DFT results

1. amorphous Ge26Ga8Te66: r2SCAN+rVV10 (remark: a learned potential made the glass; this method failed its lab check; its conductivities tend to be low) thermal conductivity at 100 K from Allen-Feldman theory 0.123 W/(m K), thermal conductivity at 150 K from Allen-Feldman theory 0.128 W/(m K), thermal conductivity at 200 K from Allen-Feldman theory 0.130 W/(m K), thermal conductivity at 250 K from Allen-Feldman theory 0.131 W/(m K), thermal conductivity at 400 K from Allen-Feldman theory 0.132 W/(m K), thermal conductivity at 500 K from Allen-Feldman theory 0.132 W/(m K)
2. rutile stannic oxide, +1.2% uniaxial strain parallel to [001]: r2SCANh computed lowest direct band-gap energy E_dir 2.540 eV; vs expt.: SnO2 (P42/mnm): band gap 3.6 eV (n-type)
3. Y3Pd2Zn9 (Immm, orthorhombic): r2SCAN unscreened Drude plasma energy 3.62 eV, smallest principal Drude plasma energy ħω_p 2.86 eV, energy of the lowest-lying plasmon 13.27 eV, plasmonic quality factor −ε1/ε2 at 633 nm 0.80, solar absorptance of an opaque sample 33 %, visible light transmittance of a 10 nm film 32 %
4. TlH2Br3 (C2/c, monoclinic): r2SCAN+rVV10 thallium electric field gradient (Vzz) -6.54 ×10²¹ V/m², electric field gradient asymmetry η at the thallium nucleus 0.65, hydrogen electric field gradient (Vzz) 0.92 ×10²¹ V/m², electric field gradient asymmetry η at the hydrogen nucleus 0.04, abs(CQ) for H 0.064 MHz, highest NQR transition frequency for H 0.048 MHz
5. Ir3Si5 (P21/c, monoclinic), Ir vacancy, 4e Wyckoff site, (x, y, z) = (0.05, 0.25, 0.26): HSE06 acceptor ionization energy (0/-1) 0.01 eV, (0/-1) level's depth below the conduction band minimum 1.49 eV, (-1/-3) level relative to the valence band maximum 1.15 eV, (-1/-3) level's depth below the conduction band minimum 0.35 eV
6. BaLa4Cu5O12 (P4/m, tetragonal): r2SCAN minimum Cu–O interatomic distance 1.90 angstrom, minimum La–O interatomic distance 2.43 angstrom, minimum Ba–O interatomic distance 2.93 angstrom
7. ZrRhIrZn (F-43m, cubic): r2SCAN Fermi-level DOS including spin-orbit effects 0.12 per eV per atom, E_coh with spin-orbit coupling 5.46 eV per atom
8. Ag2NpI6 (R3, rhombohedral): r2SCAN+rVV10 shifted to the HSE06 gap computed energy difference ΔE (absorption onset minus band gap) 0.06 eV, photon energy at which the direct absorption coefficient reaches 10 μm⁻¹ 1.72 eV, absorption coefficient at 589 nm from direct transitions 6.4 per μm, photovoltaic efficiency limit of a 0.5 μm film from direct optical transitions 28.7 %
9. hexagonal close-packed Os(0001) on a rhombohedral GeSb2Te4(0001) substrate: r2SCAN+rVV10 (remark: this method failed a lab check: work of separation) work of separation (WoS) 1.74 J/m²
10. GeSi5 (P3m1, trigonal), at 1.5 GPa: PBEsol (remark: doubtful: two programs disagree under PBEsol) c-axis phonon thermal conductivity κph at T = 300 K 46.91 W/(m K)
11. amorphous TeO2, H on O's site, mean over sites: HSE06 (remark: this method failed its lab check; a learned potential made the glass) (+1/0) level relative to the valence band maximum 2.86 eV, donor ionization energy (+1/0) 1.07 eV, acceptor ionization energy (0/-1) 1.81 eV, (0/-1) level's depth below the conduction band minimum 2.11 eV, (+1/-1) level relative to the valence band maximum 2.33 eV, (+1/-1) level's depth below the conduction band minimum 1.59 eV
12. Nb3B4 (Immm, orthorhombic): PBEsol (remark: without LO-TO splitting) highest optical phonon frequency at Γ 756 cm⁻¹